Calculated properties

ordered AlSb<sub>0.5</sub>As<sub>0.5</sub> (space group I-42d) by r²SCAN and r²SCAN+rVV10 (remark: signs depend on the cell's orientation) -> electro-optical coefficient r41 1.26 pm/V, electro-optical coefficient r63 1.24 pm/V
La<sub>3</sub>Y<sub>5</sub>Sb<sub>8</sub> (space group R-3m) by r2SCAN -> theoretical energy band gap 0.0 eV
Au<sub>3</sub>Ca (space group P6<sub>3</sub>/mmc) by r2SCAN -> bare conduction-electron plasma energy E<sub>p</sub> 6.04 eV, minimum unscreened ħω_p over polarizations 5.98 eV, plasmonic quality factor −ε<sub>1</sub>/ε<sub>2</sub> at 633 nm 1.4, solar absorptance α<sub>s</sub> (opaque) 26 %, visible transmittance T<sub>vis</sub> at a film thickness of 10 nm 43 %, hyperbolic spectral bandwidth Δ(ħω) 0.00 eV
stannite Cu2ZnSiTe4 (space group I-42m), Si 2p3/2 core level by HSE06 -> core-level-to-VBM binding energy difference 100.54 eV